DFT results

We ran r2SCAN on La3BeCrS7 (P63) and found that its √⟨u²⟩ per Cartesian component for La at 0 K is 0.038 Å, its √⟨u²⟩ per Cartesian component for Be at 0 K is 0.070 Å, its √⟨u²⟩ per Cartesian component for Cr at 0 K is 0.042 Å and its √⟨u²⟩ per Cartesian component for S at 0 K is 0.052 Å. When MnTe (manganese telluride) (Cmc21) (under uniaxial strain of +1.6% in the [100] direction) is calculated with PBE0-1/3, the magnetic moment per atom is 0.00 Bohr magnetons per atom. When InSbS (Cm) (at 300 kelvin) is calculated with r2SCAN+rVV10, the third-order force as a percentage of the second-order force for classical thermal displacements is 19, the percentage share of four-phonon interactions in the scattering of heat-conducting phonons is 11 and the wave-like tunneling share of κL in percent is 1. We ran r2SCAN with HSE06 band edges on a Ti antisite on the Sr site in SrTiO3 (strontium titanate) (R-3c) (remark: further charges may be stable; By its imaginary polar vibration the perfect crystal would distort at 0 K, and these numbers are for the undistorted form) and found that its number of unpaired electrons per defect of charge +2 is 0.00 and its number of unpaired electrons per defect of charge +1 is 1. We ran r2SCAN on BaSiO3 (R-3m) (at 300 K) and found that its median mean free path of heat carriers is 26 nm, its thermal-conductivity-weighted median phonon group velocity is 3.3 km/s and its median relaxation time of heat-carrying phonons is 6.3 ps. When RbGa3 (I-4m2) (at 600 K) is calculated with r2SCAN, the median mean free path of heat carriers is 12 nm, the thermal-conductivity-weighted median phonon group velocity is 2.1 km/s and the median relaxation time of heat-carrying phonons is 5.2 ps. We ran r2SCAN on Y3Mg2AgAu3 (Amm2) and found that its Y-4d N(EF) per eV per Y atom is 1.22, its Ag-4d N(EF) per eV per Ag atom is 0.038 and its Au-5d N(EF) per eV per Au atom is 0.064. We ran HSE06 on KLiPuCl5 (C2/c) and found that its calculated lowest direct bandgap is 3.54 eV. We ran r2SCAN on Sn on the Ga site complexed with Si on the Ga site in InGaZnO4 (IGZO) (P2/m) (alloy with ordered site occupancy) and found that its binding energy Eb (Si_{Ga}^{•} + Sn_{Ga}^{•} -> (Si_{Ga}-Sn_{Ga})^{••}, positive means attraction) is -0.31 eV. When La3Ga5NbO14 (C2) is calculated with r2SCAN (remark: elastically unstable), the mass density is 5.88 g/cc. We ran r2SCAN + SOC on Ca3TeSe2 (P-3m1) and found that its intrinsic S at 900 K is -380 μV K⁻¹. When alpha-rubidium azide is calculated with r2SCAN, the max. phonon frequency is 2157 1/cm, the maximum ωLO(Γ) is 2157 1/cm, the mean vibrational frequency is 474 1/cm, the Debye temperature ΘD based on the mean phonon frequency ⟨ω⟩ is 910 K, the widest phononic band gap is 737 1/cm and the E_ZPE is 88.2 meV atom⁻¹. When a 2D slab of CoBr2 (cobalt(II) bromide) (P-3m1) (2 layers thick) is calculated with r2SCAN, the CBM depth below vacuum is 5.14 eV. When Mg2AgGe2 (P4/mbm) is calculated with r2SCAN, the ΔEf is -0.08 eV atom⁻¹. We ran r2SCAN on Zr2TiAu (P42/mmc) and found that its absolute local spin moment on Ti including SOC is 0.62 μB. When Y3Ir2PdSn3 (P-62m) is calculated with r2SCAN, the Y 4d PDOS per atom integrated over occupied states is 2.1, the normalized first moment of the occupied Y 4d projected density of states about EF is -2.63 eV, the Ir 5d PDOS per atom integrated over occupied states is 8.2, the normalized first moment of the occupied Ir 5d projected density of states about EF is -2.41 eV, the Pd 4d PDOS per atom integrated over occupied states is 9.3 and the normalized first moment of the occupied Pd 4d projected density of states about EF is -3.81 eV. When C12H8AgN5O3 (C2) (pressure: 6 GPa) is calculated with HSE06+D3, the calculated lowest direct bandgap is 2.871 eV. When a sheet of SiP (two layers, turned 180°, P over Si) is calculated with HSEsol, the calculated lowest direct bandgap is 2.672 eV. When B4P2AsSb (P-4m2) is calculated with r2SCAN, the mean atomic volume is 13.6 Å³ per atom. We ran r2SCAN on TaV (P63/mmc) and found that its Fermi-level DOS including spin-orbit effects is 0.50 per eV per atom and its atomisation energy per atom including spin-orbit effects is 6.16 eV atom⁻¹. We ran r2SCAN on TiTa2B4 (Immm) and found that its electronic DOS at the Fermi energy is 0.18 per eV per atom. When Ti on Sr's site in Sr5Ti2N6 (C2/c) (site 8f at 0.16 0.38 0.72, in the growth that favours it most) is calculated with r2SCAN with HSE06 band edges, the defect formation energy ΔHD,q (q = +2, EF = EV) is -1.07 eV and the defect formation energy ΔHD,q (q = 0, EF = EV) is 3.06 eV. When YHfB4 (P6/mmm) is calculated with r2SCAN, the interband part of Im ε(ω) at a photon energy of 3 eV is 14 and the interband part of Im ε(ω) at a photon energy of 5 eV is 8.8. We ran r2SCAN on CsCl-type neptunium arsenide (Pm-3m) and found that its calculated E_gap with SO coupling is 0.00 eV. We ran r2SCAN on PtCu6Ag (P4/mmm) and found that its interband part of Im ε(ω) at a photon energy of 3 eV is 8.8 and its interband part of Im ε(ω) at a photon energy of 5 eV is 5.4. We ran r2SCAN on Y6RuIn2 (Pmm2) and found that its Y-4d N(EF) per eV per Y atom is 1.01, its Ru-4d N(EF) per eV per Ru atom is 0.53, its In-5s N(EF) per eV per In atom is 0.032 and its In-5p N(EF) per eV per In atom is 0.60. When CsKCd2As2 (P4mm) is calculated with PET-OMAD-S (machine-learned potential), the mean atomic volume is 29.2 Å³ per atom. When N on the O site in o-hafnium oxide (Pca21) is calculated with r2SCAN, against HSE06's band edges, the classical barrier for nonradiative carrier capture is 1.91 eV and the acceptor PL peak energy is 3.17 eV. We ran HSE06 on Si (silicon) (P21/m) and found that its ε∞ is 11.3, its refractive index n is 3.36, its birefringence δ is 0.151, its electronic zero-frequency reflectivity R(0) is 0.293 and its αe is 3.82 Å³ per formula unit. In experiments on Si (Fd-3m), the refractive index is 3.42 (mid-infrared). In experiments on Si (diamond, Fd-3m), the electronic permittivity is 11.9 (298 K). We ran r2SCAN on NdCr4Al8 (I4/mmm) and found that its ρ × λ (worst axis) is 57.9 ×10⁻¹⁶ Ω m². We ran r2SCAN + SOC on CdIn4As4Se (R3m) (remark: The undoped crystal's own electrons and holes change the coefficient by 10 μV/K or more up to 10¹⁸ per cm³ at 300 K, up to 10¹⁹ at 600 K and up to 10²⁰ at 900 K, and the second set's often at heavier doping and lower temperature too. Those values, of which some even have their sign reversed, hang on the gap, and on giving electrons and holes the same relaxation time. r2SCAN usually makes a gap too narrow. HSE06 gives these bands a gap of 0.35 eV) and found that its undoped electrical conductivity over relaxation time along the a axis at 600 K is 0.76 ×10¹⁸ per Ω m s, its undoped electrical conductivity over relaxation time along the a axis at 900 K is 1.6 ×10¹⁸ per Ω m s, its intrinsic c-axis conductivity normalised by the relaxation time τ at 600 K is 0.55 ×10¹⁸ per Ω m s and its intrinsic c-axis conductivity normalised by the relaxation time τ at 900 K is 1.2 ×10¹⁸ per Ω m s. When ZnPaMo2O8 (I-4) is calculated with r2SCAN+U, the mean net atomic charge of Zn from Bader analysis is 1.45 e, the mean net atomic charge of Pa from Bader analysis is 3.02 e, the mean net atomic charge of Mo from Bader analysis is 2.47 e and the mean net atomic charge of O from Bader analysis is -1.17 e.